Computed values

Calculations on Sc<sub>4</sub>Po<sub>3</sub>Te (Pm-3m, #221) with HISS yield a volume of the conventional unit cell (Z = 1) of 214.7 Å³.
Calculations on CuGa<sub>3</sub>Sb<sub>2</sub>Se<sub>2</sub> (P-4m2, #115) with HSE06 yield a volume of the conventional unit cell (8 atoms) of 204.3 Å³.
Calculations on KC<sub>6</sub>O<sub>3</sub>NH<sub>4</sub> (P2<sub>1</sub>/c, #14) with HSE06+D3 yield a volume of the conventional unit cell of 620.4 Å³, a number of formula units Z of 4 and a volume per atom of 10.34 Å³.
With r2SCAN+U+rVV10, we obtain for KLiFeBr<sub>5</sub> (C2/c, #15) a volume of the conventional unit cell (32 atoms) of 974.4 Å³.
Calculations on SrFe6Sb (C2/m) with r2SCAN yield a volume of the conventional unit cell (96 atoms) of 1692 Å³.
Calculations on NiRu<sub>2</sub> (I4/mmm, #139) with MACE-MPA-0 (machine-learned potential) yield a volume of the conventional unit cell (Z = 2) of 78.75 Å³ and a volume per atom of 13.13 Å³.
With M06-SX, we obtain for Zn<sub>3</sub>SSe<sub>2</sub> (P3m1, #156) a volume of the conventional unit cell of 129.7 Å³ and a number of atoms in the cell of 6.
With r2SCAN, we obtain for RbCsBr<sub>2</sub> (R-3m, #166) a volume of the conventional unit cell (hexagonal axes, 12 atoms) of 541.3 Å³ and a volume per atom of 45.11 Å³.
Calculations on Ba<sub>4</sub>In<sub>2</sub>AlGaO<sub>10</sub> (Imm2, #44) with r2SCAN yield a volume of the conventional unit cell of 558.5 Å³ and a number of atoms in the cell of 36.
With r2SCAN, we obtain for Y<sub>4</sub>IrTe<sub>3</sub> (I4/mmm, #139) a volume of the conventional unit cell (32 atoms) of 896.7 Å³.
With r2SCAN, we obtain for Ga<sub>4</sub>BAs<sub>5</sub> (I-4m2, #119) a volume of the conventional unit cell (20 atoms) of 415.9 Å³.
Calculations on WCr<sub>2</sub>PtP (P4/mmm, #123) with MACE-MPA-0 (machine-learned potential) yield a volume of the conventional unit cell of 77.39 Å³ and a number of atoms in the cell of 5.
Calculations on Fe<sub>2</sub>HgCd (Fm-3m, #225) with MACE-MPA-0 (machine-learned potential) (remark: not the ground state) yield a volume of the conventional unit cell of 264.6 Å³, a number of formula units Z of 4 and a volume per atom of 16.54 Å³.
With r2SCAN, we obtain for Ta2V3 (Fmmm) a volume of the conventional unit cell of 305.2 Å³ and a number of formula units Z of 4.
Calculations on Si<sub>7</sub>Ge (P-43m, #215) with GFN1-xTB (tight binding) yield a volume of the conventional unit cell of 178.3 Å³ and a number of formula units Z of 1.
Calculations on Ga3AlP3Sb (R3m) with GFN1-xTB (tight binding) yield a volume of the conventional unit cell (hexagonal axes) of 562.3 Å³ and a number of formula units Z of 3.
Calculations on BiNbO<sub>4</sub> (P2/c, #13) with r2SCAN+rVV10 yield a volume of the conventional unit cell of 156.7 Å³, a number of atoms in the cell of 12 and a volume per atom of 13.06 Å³.
With PBEsol, we obtain for Ti<sub>6</sub>RhPd (Pm-3, #200) a volume of the conventional unit cell (Z = 1) of 123.2 Å³.
Calculations on Pd<sub>7</sub>Cu<sub>2</sub> (C2/m, #12) with PET-OMAD-S (machine-learned potential) yield a volume of the conventional unit cell (18 atoms) of 250.1 Å³.
Calculations on GaHf<sub>5</sub>S<sub>8</sub> (C2/m, #12) with r2SCAN yield a volume of the conventional unit cell of 595.0 Å³, a number of atoms in the cell of 28 and a volume per atom of 21.25 Å³.
Calculations on TiMoN (R3m, #160) with LDA yield a volume of the conventional unit cell (hexagonal axes) of 106.0 Å³, a number of formula units Z of 3 and a volume per atom of 11.78 Å³.
Calculations on Y3LuGa4 (Cm) with MACE-MPA-0 (machine-learned potential) yield a volume of the conventional unit cell (16 atoms) of 379.6 Å³.
Calculations on Sr2ReTcO6 (I4/m) with r2SCAN yield a volume of the conventional unit cell of 248.6 Å³, a number of formula units Z of 2 and a volume per atom of 12.43 Å³.
Calculations on cubic perovskite CaTiO<sub>3</sub> with HSE06 yield a volume of the conventional unit cell of 56.70 Å³, a number of atoms in the cell of 5 and a volume per atom of 11.34 Å³.
With rigid-ion Morse (force field), we obtain for SnGeSi<sub>6</sub>O<sub>16</sub> (C2, #5) a volume of the conventional unit cell of 711.6 Å³ and a number of atoms in the cell of 48.
Calculations on Ca<sub>5</sub>GeP<sub>2</sub> (Cmcm, #63) with r2SCAN yield a volume of the conventional unit cell (Z = 4) of 829.1 Å³.
With optB88-vdW, we obtain for La<sub>2</sub>Pt<sub>3</sub>Hg<sub>3</sub> (Amm2, #38) a volume of the conventional unit cell of 356.8 Å³ and a number of formula units Z of 2.
With PET-MAD-S 1.6 (machine-learned potential), we obtain for Ti<sub>2</sub>Nb<sub>5</sub>Mo (I4/mmm, #139) a volume of the conventional unit cell (16 atoms) of 282.6 Å³.
With r2SCAN+U, we obtain for Al<sub>3</sub>MoO<sub>6</sub> (R3, #146) a volume of the conventional unit cell (hexagonal axes) of 282.3 Å³ and a number of atoms in the cell of 30.
With TM, we obtain for Ba<sub>2</sub>La<sub>2</sub>O<sub>2</sub>Se<sub>3</sub> (C2/m, #12) a volume of the conventional unit cell of 489.8 Å³, a number of atoms in the cell of 18 and a volume per atom of 27.21 Å³.
Calculations on C2H7AgN6O (P2_1/c) with r2SCAN+rVV10 yield a volume of the conventional unit cell of 601.8 Å³, a number of formula units Z of 4 and a volume per atom of 8.850 Å³.
Calculations on La3Zn2Si (Cmmm) with HSE06 yield a volume of the conventional unit cell of 317.1 Å³ and a number of formula units Z of 2.